Calculated properties

Within r2SCAN, ZrCuZn (space group P-62m) is found to have a heat of formation of -0.28 eV/atom.
O4PtSr2 (space group #65) was studied in r2SCAN, where its relative permittivity ε_r (electronic contribution, averaged over directions) equals 4.047 and its direction-averaged n(0) equals 2.012.
scheelite-type CrO4Sr was studied in r2SCAN, where its Fröhlich α (electrons) equals 5.68, its Fröhlich electron-phonon coupling parameter for holes equals 6.58 and its mean energy of the longitudinal polar phonons equals 40 meV.
Ir3La2RhSb4 (space group #115) was studied in r2SCAN, where its d_NN(Ir–Sb) equals 2.60 Å, its d_NN(Rh–Sb) equals 2.67 Å and its d_NN(La–Rh) equals 3.45 Å.
Within r2SCAN+rVV10, Mo3S8Te6W4 (space group #146) is found to have a crystallographic density D_x of 7.43 g cm⁻³, an E_hull (compound itself excluded from the hull) of 49 meV atom⁻¹ and an atomization energy per atom of 4.95 eV/atom.
Ti3Ni2Pd2Sb4 (space group Pm) was studied in HSE06, where its computed band gap including spin-orbit coupling equals 0.00 eV.
a TaP(101)/TiO2(101) (I41/amd) Schottky contact was studied in r2SCAN+rVV10 with HSE06 band edges (remark: this method failed a lab check: a barrier's change between two metals on one substrate), where its φ_Bn equals 0.23 eV and its φ_Bp equals 3.37 eV.
As2Ba2MnO2Zn2 (space group #139) was studied in r2SCAN, where its B_0 equals 68 GPa.
Within r2SCAN, As4CdMgSi2 (space group #82) is found to have an average on-site IFC (Mg) of 94 N/m, an average on-site IFC (Cd) of 88 N/m, an average on-site IFC (Si) of 205 N/m and an average on-site IFC (As) of 166 N/m.
Within r2SCAN, GeIr2Zr (space group #63) is found to have a DOS at the Fermi level (SOC included) of 0.66 per eV per atom.
Within r2SCAN+rVV10, a film of TiSb2(110) on LiH(100) (remark: this method failed a lab check: work of separation) is found to have a work of separation of 0.268 J m-2.
Within HSE06, a complex of a substitutional Si impurity at the Hf site and a F interstitial in monoclinic HfO2 (remark: the host may rearrange around Si_Hf–F_i(0); Si_Hf–F_i can rearrange into a lower defect) is found to have a metastable ε(+/0) − E_v of 0.15 eV and a metastable E_c − ε(+/0) of 5.53 eV.
Within r2SCAN+rVV10, Ir(111)/TiSi2(111) (C54 structure) (remark: this method failed its lab check) is found to have a work of separation of 4.29 J m-2, a work of adhesion (lesser of the work of separation and twice the metal surface energy) of 4.29 J m-2 and a contact angle of 62 deg.
CrO6TaY (space group #163) was studied in r2SCAN+U, where its T_C equals 20 K, its MFA critical temperature T_c equals 26 K, its paramagnetic Curie–Weiss temperature equals 26 K, its energy width of the spin-wave spectrum equals 9.1 meV, its spin wave stiffness parameter D_sw equals 31 meV Å² and its magnetic exchange stiffness (A_ex) equals 0.23 pJ/m.
Gd2Te4Y (space group #10) was studied in r2SCAN+rVV10, where its net spin moment equals 0.00 μB per atom.
Within r2SCAN, Al4Ba6O15Sc2 (space group #13) is found to have an electron effective mass m* of 0.78 m_e.